{"compound": "BaCo2O3", "space_group": "Cmmm, #65", "method": "PBE+U", "magnetic moment [μB/formula unit]": 0.00}
{"compound": "KCaBr3", "space_group": "Pnma", "method": "r2SCAN+rVV10", "net moment per formula unit [μB]": 0.00}
{"compound": "Sr2LaUO6", "space_group": "P21/c, #14", "method": "r2SCAN+U", "net moment per formula unit [μB]": 1.0}
{"compound": "Fe2Ga2Te5", "space_group": "P-3m1, #164", "method": "BEEF-vdW", "remark": "not the ground state; doubtful: the cell isn't fully relaxed", "net magnetic moment [μB per formula unit]": 5.57}
{"compound": "FeB", "space_group": "Pnma, #62", "method": "GGA-PBE", "magnetic moment per formula unit [μB]": 1.19}
{"compound": "Y3IrGa3", "space_group": "Cmcm, #63", "method": "r²SCAN", "remark": "the magnetic order is undecided", "total spin moment [μB per formula unit]": 0.41}
{"compound": "PdNiCl6", "space_group": "R-3, #148", "method": "GGA-PBEsol", "remark": "not the ground state", "net magnetic moment [μB per formula unit]": 1.98}
{"compound": "HfV3O8", "space_group": "P-4m2, #115", "method": "GGA-PBEsol", "remark": "another spin order may be lower", "total magnetic moment [μB per formula unit]": 3.0}
{"compound": "La2MoO5", "space_group": "P4/m, #83", "method": "r2SCAN+U", "magnetic moment [μB/formula unit]": 0.00}
{"compound": "ZnSnSe3", "space_group": "C2221, #20", "method": "r2SCAN+rVV10", "net moment [μB/formula unit]": 0.00}
{"compound": "Mn2NiAl3", "space_group": "P4/mmm, #123", "method": "WC", "remark": "other calculations of this phase find no net moment", "total magnetic moment per formula unit [μB]": 4.78}
{"compound": "brown phase BaNd2CuO5", "method": "r2SCANh", "remark": "4f moments left out", "total spin moment [μB per formula unit]": 1.00}